Computed values

compound & symmetry & theory & electrons per atom (filled shells, Nb 4d) & band centre from the Fermi level (filled shells, Nb 4d) [eV] & electrons per atom (filled shells, Mn 3d) & band centre from the Fermi level (filled shells, Mn 3d) [eV] & electrons per atom (filled shells, B 2p) & band centre from the Fermi level (filled shells, B 2p) [eV] \\
\hline
MnNbB & P-62m & r²SCAN & 4.1 & -2.86 & 5.9 & -1.70 & 2.6 & -3.24 \\